1. Sc6SbAs3S2 [No. 2], W replacing Sc (W_Sc) (next to 3 As, 2 S and 1 Sb), sublattice concentration 1/18: PBEsol (remark: doubtful: this method may have relaxed the cell to another structure than the given one) density of states within about 0.4 eV of the Fermi level 0.353 states/eV per atom
2. TaNi3Si2 [C2/m]: r2SCAN-L density of states within about 0.4 eV of the Fermi level 0.581 states/eV per atom
3. BaHg2 [No. 74]: HSE06 density of states within about 0.4 eV of the Fermi level 0.635 states/eV per atom
4. Ti5MoZn4 [No. 123], neutral Ti vacancy (V_Ti) (site 3 of 3), 40-atom simulation cell: HSE06 density of states within about 0.4 eV of the Fermi level 0.577 states/eV per atom
5. Ca8Pt5Au [No. 82], Sc replacing Ca (Sc_Ca) (3-fold site), sublattice concentration 1/16: HSE06 (remark: doubtful: this method may have relaxed the cell to another structure than the given one) density of states within about 0.4 eV of the Fermi level 0.365 states/eV per atom
6. Fe13Ge3 [No. 221], Zn replacing Ge (Zn_Ge), sublattice concentration 1/6: r2SCAN density of states within about 0.4 eV of the Fermi level 0.607 states/eV per atom, spin polarisation near the Fermi level -42.85 %, net spin moment of the cell 67.17 μB, largest spin moment on one atom 2.857 μB
7. NaPd3Ge2 [Imma], Ag substituting for Pd (site 2 of 2), 1 in 18: PBEsol density of states within about 0.4 eV of the Fermi level 0.239 states/eV per atom
8. Ta2Mn3Ge [No. 166], neutral Ge vacancy (V_Ge), 24-atom simulation cell: r2SCAN density of states within about 0.4 eV of the Fermi level 0.820 states/eV per atom, spin polarisation near the Fermi level -2.88 %, net spin moment of the cell 20.61 μB, largest spin moment on one atom 2.494 μB
9. awaruite (Ni3Fe), Be replacing Fe (Be_Fe), sublattice concentration 1/8: AM05 density of states within about 0.4 eV of the Fermi level 0.859 states/eV per atom, spin polarisation near the Fermi level -53.83 %, net spin moment of the cell 33.45 μB, largest spin moment on one atom 2.812 μB
10. Ag2TcI6 [R-3]: rVV10 density of states within about 0.4 eV of the Fermi level 0.872 states/eV per atom
11. Mo7RuN8 [No. 156], neutral Mo vacancy (V_Mo) (site 1 of 3), 32-atom simulation cell: PBEsol density of states within about 0.4 eV of the Fermi level 0.408 states/eV per atom
12. TaMoCo5Al [No. 38], neutral Al antisite on the Co site (Al_Co) (site 3 of 3), 32-atom simulation cell: HSE06 density of states within about 0.4 eV of the Fermi level 0.486 states/eV per atom